Simulation summary

PBEsol+D3(BJ) run on AgHg2BSe3S (Pmn21) (remark: doubtful: it includes the strain energy of another functional's geometry) finished: ΔH_mix relative to AgHg2BS4 (Pmn21) and AgHg2BSe4 (Pmn21) = -7.106 meV per atom